DFT results

r2SCAN+D3(BJ) gives 2H-WS2 (P63/mmc) a unit cell volume (6 atoms) of 107.8 Å³.
r2SCAN+rVV10 gives LaCuSnSe3 (Cmcm) a unit cell volume of 607.9 Å³ and a number of formula units Z of 4.
DFT-PBEsol predicts that PbAl2ZrO6 (I-42m) has a unit cell volume of 206.1 Å³ and a number of atoms in the cell of 20.
DFT-r2SCAN gives Ag2TaSbO6 (R-3) a unit cell volume (hexagonal axes, 30 atoms) of 358.5 Å³.
MS0 predicts that CaZnAgGa (F-43m) has a unit cell volume (Z = 4) of 309.6 Å³.
DFT-PBE predicts that 4H-ZnS (P63mc) has a unit cell volume (Z = 4) of 161.6 Å³.
BLYP+D3(BJ) predicts that Hg8SeTe7 (P-4m2) has a unit cell volume of 536.3 Å³ and a number of formula units Z of 1.
DFT-r2SCAN predicts that LiTaTeO6 (R3) has a unit cell volume (hexagonal axes, 27 atoms) of 305.4 Å³.
DFT-r2SCAN predicts that Ag (Fm-3m) has a unit cell volume of 69.22 Å³, a number of atoms in the cell of 4 and a volume per atom of 17.31 Å³.
DFT-r2SCAN predicts that ErPtSi (Pnma) has a unit cell volume of 217.6 Å³ and a number of formula units Z of 4.
r2SCAN+U+rVV10 predicts that Fe2SnBr6Cl2 (P-3) has a unit cell volume of 378.3 Å³, a number of formula units Z of 1 and a volume per atom of 34.39 Å³.
r2SCAN+rVV10 predicts that CaLaCo4B4 (P4/mmm) has a unit cell volume of 126.4 Å³ and a number of atoms in the cell of 10.
r2SCANh gives γ-MgAgSb a unit cell volume of 274.4 Å³ and a number of formula units Z of 4.
DFT-PBEsol predicts that InGa5Sb3As3 (Pmm2) has a unit cell volume (12 atoms) of 317.3 Å³ and a volume per atom of 26.44 Å³.
DFT-PBEsol predicts that MgZnSi2As4 (Pc) has a unit cell volume of 357.6 Å³ and a number of atoms in the cell of 16.
DFT-r2SCAN predicts that Cd3MnSe4 (I-42m) has a unit cell volume of 446.4 Å³ and a number of atoms in the cell of 16.
PET-OMat-S (machine-learned potential) predicts that Hf4NbMoN6 (Amm2) has a unit cell volume (Z = 2) of 270.1 Å³.
DFT-r2SCAN gives Hf2Ni2SiGe3 (Pm) a unit cell volume (8 atoms) of 122.8 Å³.
DFT-r2SCAN predicts that wurtzite HgS has a unit cell volume of 104.7 Å³, a number of atoms in the cell of 4 and a volume per atom of 26.18 Å³.
DFT-r2SCAN gives Ga4Si3O8 (P-1) a unit cell volume of 567.3 Å³, a number of formula units Z of 2 and a volume per atom of 18.91 Å³.
PBE+D3 gives stannite Cu2CdSnSe4 (I-42m) a unit cell volume of 389.0 Å³ and a number of atoms in the cell of 16.
DFT-PBE gives MgAl2 (Cmcm) a unit cell volume of 220.2 Å³, a number of atoms in the cell of 12 and a volume per atom of 18.35 Å³.
vdW-DF3-opt2 gives Cd3HgS3Se (Pm) a unit cell volume of 212.2 Å³, a number of formula units Z of 1 and a volume per atom of 26.52 Å³.
PET-MAD-S 1.6 (machine-learned potential) gives Ti3NiSi4 (Pmc21) a unit cell volume (16 atoms) of 227.0 Å³ and a volume per atom of 14.19 Å³.